DFT results

Within r²SCAN, Sc₄ZnS₂ in Cmcm, #63 is found to have a unit cell volume (28 atoms) of 548.0 Å³.
Within r2SCAN+rVV10, NaLuO₂ in R-3m, #166 is found to have a unit cell volume (hexagonal axes) of 154.7 Å³, a number of atoms in the cell of 12 and a volume per atom of 12.89 Å³.
Within r2SCANh, Zn₁₆TiGe₈Si₇N₃₂ in P1, #1 is found to have a unit cell volume (Z = 1) of 693.8 Å³.
Within PET-OMAD-S+D3(BJ) (machine-learned potential), ScYAl₂N₄ in P-42m, #111 is found to have a unit cell volume (8 atoms) of 102.3 Å³.
La₃SbBiAs in C2/c, #15 was studied in HISS, where its unit cell volume (Z = 4) equals 808.3 Å³.
Within PET-MAD-S 1.6+D3(BJ) (machine-learned potential), GaAl₂P₂Sb in I-4m2, #119 is found to have a unit cell volume of 273.5 Å³, a number of formula units Z of 2 and a volume per atom of 22.79 Å³.
Within r²SCAN, Ni6InBi in P4/mmm is found to have a unit cell volume of 104.4 Å³, a number of atoms in the cell of 8 and a volume per atom of 13.05 Å³.
Within r²SCAN, GdTiGe in P4/nmm, #129 is found to have a unit cell volume (Z = 2) of 128.6 Å³.
Within PET-OMat-S (machine-learned potential), Au₃Sn in Fm-3m, #225 is found to have a unit cell volume of 316.6 Å³ and a number of formula units Z of 4.
beta-BaZn₂P₂ was studied in r²SCAN, where its unit cell volume equals 212.7 Å³ and its number of formula units Z equals 2.
Within r²SCAN, ordered AlP₀.₅As₀.₅ in P3m1, #156 is found to have a unit cell volume (4 atoms) of 86.59 Å³.
RbLi5H4At2 in C222 was studied in PET-MAD-S 1.6 (machine-learned potential), where its unit cell volume equals 444.1 Å³, its number of formula units Z equals 2 and its volume per atom equals 18.50 Å³.
Within PET-OMAD-S (machine-learned potential), lutetium pyrosilicate in C2/m, #12 is found to have a unit cell volume of 279.9 Å³ and a number of atoms in the cell of 22.
PNO in Cc, #9 was studied in AM05, where its unit cell volume equals 148.7 Å³, its number of atoms in the cell equals 12 and its volume per atom equals 12.40 Å³.
Within rev-vdW-DF2, SnGeO₂ in Pnma, #62 is found to have a unit cell volume of 264.9 Å³, a number of formula units Z of 4 and a volume per atom of 16.55 Å³.
CdSn₃Zn₂O₆ in P4mm, #99 was studied in r2SCAN+rVV10, where its unit cell volume equals 199.8 Å³ and its number of formula units Z equals 1.
Within rVV10, InSb₂Se₄Br in C2/m, #12 is found to have a unit cell volume of 924.5 Å³ and a number of formula units Z of 4.
NaBeP in P-6m2, #187 was studied in LDA, where its unit cell volume equals 49.43 Å³, its number of atoms in the cell equals 3 and its volume per atom equals 16.48 Å³.
Sr₂SbI in R3m, #160 was studied in r2SCAN+rVV10, where its unit cell volume (hexagonal axes) equals 482.4 Å³, its number of formula units Z equals 3 and its volume per atom equals 40.20 Å³.
Within r²SCAN, antiperovskite Sr₃PbO is found to have a unit cell volume (5 atoms) of 139.0 Å³ and a volume per atom of 27.80 Å³.
Within PBEsol, La₂CoNiO₅ in P-1, #2 (remark: doubtful) is found to have a unit cell volume (Z = 2) of 217.3 Å³.
Within r2SCANh, indium monotelluride in Fm-3m, #225 is found to have a unit cell volume of 240.7 Å³ and a number of atoms in the cell of 8.
Within r²SCAN, ErIrP in I4₁md, #109 is found to have a unit cell volume (12 atoms) of 218.4 Å³ and a volume per atom of 18.20 Å³.
Within r²SCAN, Hf₂C in R-3m, #166 is found to have a unit cell volume (hexagonal axes, 9 atoms) of 147.1 Å³ and a volume per atom of 16.34 Å³.